First-principles data

Task: estimate the r2SCAN result for Au2KCs3AsP (Pm, monoclinic) (biaxial ε_∥ = +2%, (001) plane).
Answer: softest optical mode frequency at q = 0 (negative if unstable) 26.77 cm-1